double perovskite Ba$_{2}$NiMoO$_{6}$, start: r²SCAN
functional: spin-polarised G0W0 from r²SCAN
G0W0 quasiparticle energy of the lowest unoccupied d level measured from E$_{C}$ (r2SCAN start): 0.00 eV